Simulation summary

Calculations on LaMgSi (space group P4/nmm) with r²SCAN yield an elastic tensor component C11 of 125 GPa, an elastic tensor component C12 of 29.2 GPa, an elastic tensor component C13 of 36.7 GPa, an elastic tensor component C33 of 105 GPa, an elastic tensor component C44 of 41.2 GPa and an elastic tensor component C66 of 56.8 GPa.